orthorhombic AuMn2TiO4 in Pmmm, no. 47 by LDA (remark: another spin order may be lower) -> total spin moment 9.30 μB per formula unit
tetragonal SrCuF4 in I4/mcm, no. 140 by HSEsol (remark: other calculations of this phase find no net moment) -> net magnetic moment 1.00 μB per formula unit
trigonal Hg2Be9Te9 in P3m1, no. 156 by r2SCAN -> net magnetic moment 0.00 μB per formula unit
CaNi2O4 in I41/a by mBJ (remark: other calculations of this phase find no net moment) -> net magnetic moment 2.00 μB per formula unit